Calculated properties

Compound, Space group, Theory, Result
LaAu2GeSi, I4mm, r²SCAN, conventional cell volume 202.6 Å³; number of atoms in the cell 10
VRu4Ge3, I4/mmm, GGA-PBEsol, conventional cell volume (16 atoms) 214.2 Å³
ThMnNiGe2, I-4m2, GGA-PBE, conventional cell volume (10 atoms) 177.7 Å³; volume per atom 17.77 Å³
HgIn2Se4, C2, r²SCAN, conventional cell volume 412.4 Å³; number of atoms in the cell 14
La3NbS5, Amm2, r2SCAN+rVV10, conventional cell volume 2052 Å³; number of formula units Z 10
TlInF3, I4/mmm, SevenNet-l3i5 (machine-learned potential), conventional cell volume 390.5 Å³; number of formula units Z 4; volume per atom 19.53 Å³
Pd5Bi, C2/m, r²SCAN, conventional cell volume 196.7 Å³; number of atoms in the cell 12; volume per atom 16.39 Å³
CuGaCl2Br2, Cm, PBE+D3(BJ), conventional cell volume (12 atoms) 276.2 Å³; volume per atom 23.02 Å³
FeCo3Pd2, P2/m, r²SCAN, conventional cell volume (6 atoms) 75.85 Å³; volume per atom 12.64 Å³
AlIrF6, R-3, r²SCAN, "conventional cell volume (hexagonal axes, 24 atoms) 270.9 Å³"
Cs3ClBr2, P-3m1, PBEsol+SOC, conventional cell volume 267.6 Å³; number of atoms in the cell 6; volume per atom 44.59 Å³
chalcopyrite-type CuPN2, -, GGA-PBEsol, conventional cell volume 151.4 Å³; number of atoms in the cell 16